{"compound": "Pd2AuZn", "space_group": "P4/mmm", "system": "neutral Pd-on-Zn antisite, 32-atom cell, from the pure elements", "method": "BEEF-vdW", "remark": "doubtful: it includes the strain energy of another functional's geometry", "E_form [eV]": 1.34}
{"compound": "Nb2Al", "space_group": "P63/mmc", "method": "r2SCAN", "density of states within about 0.2 eV of the Fermi energy [states/eV per atom]": 0.678, "Drude ħω_p (rms average over x, y and z) [eV]": 3.852, "bare in-plane plasma frequency ωp,ab [eV]": 3.692, "bare c-axis plasma frequency ωp,c [eV]": 4.152, "direction-averaged ρλ [10⁻¹⁶ Ω m²]": 12.81, "bulk resistivity × MFP, basal plane [10⁻¹⁶ Ω m²]": 12.81}
{"compound": "tetragonal Au1 Ba5 Bi2 O1", "space_group": "P4/mmm", "method": "r²SCAN+rVV10", "magnitude of CQ(O) [MHz]": 3.51, "highest O NQR frequency [MHz]": 1.05}
{"compound": "CaAu8Sn3", "space_group": "R3m", "method": "r2SCAN", "width of the hyperbolic region [eV]": 0.00, "interband ε2 averaged over 800–2500 nm": 56}